## monoclinic F6FeGaIn in #5
r²SCAN+U results
field gradient Vzz (Fe): 18.7 ×10²¹ V/m²
field gradient's asymmetry (Fe): 0.45
field gradient Vzz (In): -2.28 ×10²¹ V/m²
field gradient's asymmetry (In): 0.20
quadrupole coupling size (In): 42.6 MHz
highest NQR line (In): 7.08 MHz